Formula  Space group  Case  Theory  Remark  Result  expt.
BaCo₂(PO₄)₂  #148  at T = 600 K  r²SCAN+U  -  lattice thermal conductivity κ_L in the a direction 2.5 W/(m·K); κ_L along b 2.5 W/(m·K); lattice part of the thermal conductivity along c 1.2 W/(m·K)  -
MoO  P41  -  r2SCAN meta-GGA  -  ρ 7.96 g/cm^3; energy relative to competing phases 107 meV atom⁻¹; E_coh 5.71 eV per atom  -
La₅IrAs₄  #87  -  r²SCAN+rVV10  -  incompressibility 75 GPa  -
Ba₂Ga₂SiO₇ (100)  #4  terminated by half a plane of Ba over O, from the bulk band edges  HSE06 hybrid DFT  -  surface ionization potential 3.61 eV  -
Y₃NiAlS₇  #173  -  r²SCAN and HSE06  -  maximum thickness-shear electromechanical coupling coefficient k² 2.4 %; maximum clamped-film piezoelectric constant e_31,f 0.41 C/m²; largest energy harvesting figure of merit e_31,f²/ε 1.3 GPa  -
Hf6NiGa2  P-62m  -  r2SCAN meta-GGA  -  hafnium 5d density of states at the Fermi energy per eV per hafnium atom 0.99; nickel 3d density of states at the Fermi energy per eV per nickel atom 0.36; gallium 4s density of states at the Fermi energy per eV per gallium atom 0.016; gallium 4p density of states at the Fermi energy per eV per gallium atom 0.25  -
SrMg₂ZnGe  #107  -  r2SCAN meta-GGA  -  electric field gradient V_zz at Sr 3.24 ×10²¹ V/m²; EFG asymmetry (Sr) 0.00; magnitude of e²qQ/h at the Sr site 23.9 MHz; highest NQR transition frequency for Sr 3.98 MHz; electric field gradient V_zz at Mg 0.78 ×10²¹ V/m²; EFG asymmetry (Mg) 0.63  -
NaGa4  I4/mmm  -  r2SCAN meta-GGA  -  formation energy from the elements -0.18 eV per atom  -
ScGa₂AlN₄  #115  neutral scandium vacancy, 32 atoms per supercell  DFT (PBEsol)  -  net μ_spin per cell 0.983 μB; highest spin moment of any atom 0.161 μB  -
Sr2Ca2Bi2S  I4/mmm  -  r²SCAN with spin–orbit coupling  The undoped crystal's own electrons and holes change the coefficient by 10 μV/K or more up to 10¹⁸ per cm³ at 900 K, and the second set's often at heavier doping and lower temperature too. Those values hang on the gap, and on giving electrons and holes the same relaxation time. r2SCAN usually makes a gap too narrow  Seebeck tensor component S_aa at 300 K without doping -514 uV/K; Seebeck tensor component S_aa at 600 K without doping -225 uV/K; Seebeck tensor component S_aa at 900 K without doping -120 uV/K; undoped thermopower at 300 K with ∇T along c 926 uV/K; undoped thermopower at 600 K with ∇T along c 469 uV/K; undoped thermopower at 900 K with ∇T along c 344 uV/K  -
CsPO₂S  #2  -  HSE06 hybrid DFT  -  theoretical bandgap energy 5.56 eV  -
Ge₂P₂S₆  #7  -  r²SCAN+rVV10  -  √⟨u_a²⟩ of S at 298 K 0.133 Å; r.m.s. amplitude of vibration of sulfur parallel to the b axis at 298 K 0.138 Å; rms displacement of S along c at 298 K 0.133 Å  -
Y₂Pt₂Al  #15  -  r2SCAN meta-GGA  -  incompressibility 115 GPa  -
CsAu  Cmcm  -  r2SCAN meta-GGA  -  average electron effective mass 0.29 mₑ  -
GeSiO4  Fdd2  +3% uniaxial strain along [001]  HSE06+BSE  -  lowest direct exciton binding energy 1.260 eV; refractive index at 589 nm including excitonic effects 1.619  -
Cd2SnO4  Pbam  -  r²SCAN with spin–orbit coupling  The undoped crystal's own electrons and holes change the coefficient by 10 μV/K or more up to 10¹⁸ per cm³ at 900 K, and the second set's often at heavier doping and lower temperature too. Those values hang on the gap, and on giving electrons and holes the same relaxation time. r2SCAN usually makes a gap too narrow. HSE06 gives these bands a gap of 2.05 eV  Seebeck coefficient at zero doping and T = 900 K -528 uV/K  -
TeO₂  #14  -  r²SCAN+D4  -  incompressibility 127 GPa  TeO2 (tetragonal, P41212): bulk modulus 44.45 GPa (293 K, isothermal, Hill average from single-crystal constants, ultrasonic pulse)
Sc₂TiAl₉  #123  -  r2SCAN meta-GGA  -  electric field gradient V_zz at Sc 0.49 ×10²¹ V/m²; EFG asymmetry (Sc) 0.00; magnitude of e²qQ/h at the Sc site 2.59 MHz; highest NQR transition frequency for Sc 0.555 MHz; electric field gradient V_zz at Ti -0.91 ×10²¹ V/m²; EFG asymmetry (Ti) 0.00  -
Ga₇AlSb₈  #216  -  r²SCAN+rVV10  -  incompressibility 56 GPa  -
Sn₆SiGe₅  #8  -  DFT (PBEsol)  doubtful: it relaxed to a cell whose proportions differ from the given one's by over 8%  formation energy from the elements 0.04 eV per atom  -
HgCdO₂  #12  at T = 300 K  r2SCAN meta-GGA  -  lattice thermal conductivity κ_L in the a direction 8.3 W/(m·K); κ_L along b 8.7 W/(m·K); lattice part of the thermal conductivity along c 16 W/(m·K)  -
InGa₃BP₅ (112̄0)  #160  5.7 Å thin film  r2SCAN meta-GGA  doubtful: the cells may differ in a second way, such as a distortion that only some of them made, so their differences needn't come from the stated change  surface energy γ 0.66 J m⁻²  -
VP₄  #15  -  r2SCAN meta-GGA  -  magnetic moment per atom 0.00 Bohr magnetons per atom  -
MgHg₄S₃Te₂  #119  -  PET-OMat-S (machine-learned potential)  -  atomic volume 30.2 Å³/atom  -